Simulation summary

CdZnSeTe [P3m1, no. 156], under biaxial strain of -4.5% in the (0001) plane by Stillinger-Weber (force field) (remark: without LO-TO splitting) => highest-frequency Γ mode without LO–TO splitting 323 cm⁻¹
TaNb3P3N [Cm] by r²SCAN => density 8.041 g/cm^3, mean nearest-neighbour distance 2.413 Å, lattice constant a 11.73 Å, unit cell dimension b 3.161 Å, length of lattice vector c 6.570 Å, β (conventional cell) 106.1 degrees